Within r2SCAN, Dy in R-3m is found to have a non-4f contribution to the total magnetic moment of 0.00 μB per formula unit.

DyCo₅P₃ (dysprosium cobalt phosphide) in Pnma, no. 62 was studied in r2SCAN, where its non-4f contribution to the total magnetic moment equals 0.00 μB per formula unit.